NbRh2Cu [P4/mmm], (001) surface, ending in half a plane of Rh over NbCu
functional: r2SCAN meta-GGA
γ_surf: 2.71 J/m2

PtNiZn3 [C2/c], (001) surface, 4.3 Å film
functional: HSE06 hybrid DFT
remark: doubtful: it includes the strain energy of another functional's geometry
γ_surf: 1.23 J/m2

MgHg2Te3 [Cc], (110) surface
functional: r2SCAN+rVV10
γ_surf: 0.39 J/m2

cubic ScW2Mo [F-43m, No. 216], (311) surface
functional: r2SCAN meta-GGA
γ_surf: 2.39 J/m2

Li2ZnNi2TiO6 [C2/m], (10-1) surface
functional: r2SCAN meta-GGA
γ_surf: 0.94 J/m2

monoclinic NiV2O6 [C2/c, No. 15], (110) surface, terminated by O (out of VO2) over VO (out of VO2) and O
functional: r2SCAN+U
γ_surf: 0.41 J/m2

orthorhombic RhPdP [Pnma, No. 62], (112) surface
functional: r2SCAN meta-GGA
γ_surf: 1.49 J/m2

cubic BaGd2O4 [Fd-3m, No. 227], (110) surface, terminated by a half layer of Gd over O
functional: r2SCAN meta-GGA
γ_surf: 1.28 J/m2

ZnSnBiAs [R3m], (10-14) surface
functional: r2SCAN+rVV10
γ_surf: 0.47 J/m2

tetragonal Zn2SiO4 [I-42d, No. 122], (101) surface
functional: r2SCAN meta-GGA
γ_surf: 1.15 J/m2

ReRuB2 [P-6m2], (10-11) surface
functional: r2SCAN meta-GGA
γ_surf: 3.16 J/m2

trigonal Al3SbTe6 [P-31c, No. 163], (30-31) surface
functional: r2SCAN+rVV10
γ_surf: 0.27 J/m2